Within r2SCAN with hybrid band edges, the interface between a-B₀.₆La₀.₄O₀.₉₁N₀.₃₉ and 1L WSe₂ (remark: a learned potential made the glass; this method failed its lab check) is found to have a conduction band discontinuity ΔEc (positive if higher in B₀.₆La₀.₄O₀.₉₁N₀.₃₉) of 2.305 eV and a valence band discontinuity ΔEv (positive if higher in WSe₂) of 0.961 eV. The Mössbauer hyperfine parameters of 121Sb in trigonal Sc₃CSbN (P3̄m1) was studied in DFT (r2SCAN), where its isomeric shift of Sb referred to InSb equals -1.02 mm/s, its Sb quadrupole interaction eQV_zz equals 16.12 mm/s, its electric field gradient (EFG) Vzz at antimony nuclei equals -36.8 ×10²¹ V/m² and its EFG asymmetry parameter η at the Sb site equals 0.00. Within hybrid DFT (HSE06), rhombohedral Na₆PuO₆ (R3̄) is found to have a computed energy band gap of 2.70 eV. triclinic CrVO₃ (P1) was studied in r2SCAN+U, where its electron density-of-states effective mass equals 11 m0, its Nc at 300 K equals 9.1e+20 per cm³, its splitting between the lowest CB and the next like-spin CB equals 0.13 eV, its hole effective mass equals 14 m0, its mdh* equals 12 m0 and its valence band effective density of states Nv at 300 K equals 1e+21 per cm³. Within r2SCAN+U, orthorhombic YCo₂CmO₆ (Pmc2₁) is found to have a Cm 5f PDOS per atom integrated over occupied states of 7.1, an ε_5f − E_VBM (Cm, occupied states) of -0.75 eV, a number of electrons in occupied 2p states per O atom of 4.9 and a DOS-weighted average of E − E_VBM over occupied O 2p states of -3.15 eV. Within DFT (r2SCAN), Y3Ni8Al (R3m) is found to have a N_4d(EF) of Y in states/(eV·Y atom) of 0.43, a N_3d(EF) of Ni in states/(eV·Ni atom) of 0.68 and a N_3p(EF) of Al in states/(eV·Al atom) of 0.58. orthorhombic Sb₂OSe₂ (Cmc2₁) was studied in DFT (r2SCAN), where its computed energy band gap equals 0.60 eV. Within r2SCAN+rVV10, orthorhombic GaRhSe₃ (Pnma) (temp. 600 K) is found to have a frequency below which phonons contribute 50% of κL of 45 1/cm and a frequency below which phonons contribute 90% of κL of 94 1/cm.